Rh2CoPtAl4 (R-3m) by PBEsol+DMFT => coefficient of the T-linear term in the electronic heat capacity 28.696 mJ/(mol K²)
layered MoLiO2 (R-3m), pressure: 4 GPa by PBEsol+DMFT => coefficient of the T-linear term in the electronic heat capacity 2.468 mJ/(mol K²)
Al2Mn4ScLaMg2 (C222) by PBEsol+DMFT => coefficient of the T-linear term in the electronic heat capacity 87.43 mJ/(mol K²)
CuCo3W2 (R-3m) by PBEsol+DMFT => coefficient of the T-linear term in the electronic heat capacity 38.970 mJ/(mol K²)
CuIrO4(110) surface (I41md), film 4.4 angstroms in thickness by PBEsol+DMFT => coefficient of the T-linear term in the electronic heat capacity 40.170 mJ/(mol K²)
VZr2S2Se4 (P3m1) by PBEsol+DMFT => coefficient of the T-linear term in the electronic heat capacity 33.165 mJ/(mol K²)
Ni2Ru5Si4 (P3m1) by PBEsol+DMFT => coefficient of the T-linear term in the electronic heat capacity 29.66 mJ/(mol K²)
AlPd2, (001) thin film, ~15 Å thick, outermost Pd replaced by Pt by PBEsol+DMFT => coefficient of the T-linear term in the electronic heat capacity 2.379 mJ/(mol K²)
InCoIrTi (F-43m) by PBEsol+DMFT => coefficient of the T-linear term in the electronic heat capacity 28.892 mJ/(mol K²)
W3Ti2N5 (P-6m2) by PBEsol+DMFT => coefficient of the T-linear term in the electronic heat capacity 6.92 mJ/(mol K²)
Ti2SiPTe2 (P-4m2) by PBEsol+DMFT => coefficient of the T-linear term in the electronic heat capacity 5.652 mJ/(mol K²)
Pt4MoV (Pmmm) by PBEsol+DMFT => coefficient of the T-linear term in the electronic heat capacity 11.904 mJ/(mol K²)
LaPd2Al (R-3m) by PBEsol+DMFT => coefficient of the T-linear term in the electronic heat capacity 4.884 mJ/(mol K²)
G-phase Al12Mn, under biaxial strain of -0.75% in the (001) plane by PBEsol+DMFT => coefficient of the T-linear term in the electronic heat capacity 7.44 mJ/(mol K²)
AuCoBa2N (P4/mmm) by PBEsol+DMFT => coefficient of the T-linear term in the electronic heat capacity 28.130 mJ/(mol K²)
SrCu3O4 (Cmmm), -0.5% uniaxial strain along [010] by PBEsol+DMFT => coefficient of the T-linear term in the electronic heat capacity 25.232 mJ/(mol K²)
FeSbP (Pmn21) by PBEsol+DMFT => coefficient of the T-linear term in the electronic heat capacity 5.085 mJ/(mol K²)
Ru3NbSi2 (P4/mmm) by PBEsol+DMFT => coefficient of the T-linear term in the electronic heat capacity 8.424 mJ/(mol K²)
Ta2WTi (P4/mmm) by PBEsol+DMFT => coefficient of the T-linear term in the electronic heat capacity 16.040 mJ/(mol K²)
RuZr3O(110) surface (Cmcm), film 6.3 angstroms in thickness by PBEsol+DMFT => coefficient of the T-linear term in the electronic heat capacity 5.860 mJ/(mol K²)
niobium nitride (NbN) (P-62m) by PBEsol+DMFT => coefficient of the T-linear term in the electronic heat capacity 0.540 mJ/(mol K²) [experimental value: NbN (phase not stated): Sommerfeld coefficient = 2.6 mJ/(mol K²) (low-temperature specific heat)]
NbTi2SiGe5 (C2) by PBEsol+DMFT => coefficient of the T-linear term in the electronic heat capacity 7.596 mJ/(mol K²)
Ni4TeS3 (Pm), in the unit cell of Be4TeS3 by PBEsol+DMFT => coefficient of the T-linear term in the electronic heat capacity 18.304 mJ/(mol K²)
V2S3 (R-3c) by PBEsol+DMFT => coefficient of the T-linear term in the electronic heat capacity 8.325 mJ/(mol K²)
Pd2RhY3Mg3(10-10) surface (P-62m), film 19.0 angstroms in thickness by PBEsol+DMFT => coefficient of the T-linear term in the electronic heat capacity 15.039 mJ/(mol K²)
NiPtMoMn (Pmmm), in the unit cell of VMoPtNi by PBEsol+DMFT => coefficient of the T-linear term in the electronic heat capacity 41.48 mJ/(mol K²)
Mn2N (P63/mmc) by PBEsol+DMFT => coefficient of the T-linear term in the electronic heat capacity 9.780 mJ/(mol K²)
Ni4W (I4/m) by PBEsol+DMFT => coefficient of the T-linear term in the electronic heat capacity 13.730 mJ/(mol K²)
PtCo2W(100) surface (I-4m2), film 7.3 angstroms in thickness by PBEsol+DMFT => coefficient of the T-linear term in the electronic heat capacity 40.76 mJ/(mol K²)
Ba2Mn2FeCoP4 (C222), at 3 GPa by PBEsol+DMFT => coefficient of the T-linear term in the electronic heat capacity 22.29 mJ/(mol K²)
NiCoLaP2 (I-4m2) by PBEsol+DMFT => coefficient of the T-linear term in the electronic heat capacity 20.400 mJ/(mol K²)
Cr2GdSi2(100) surface (I4/mmm), film 3.8 angstroms in thickness by PBEsol+DMFT => coefficient of the T-linear term in the electronic heat capacity 31.760 mJ/(mol K²)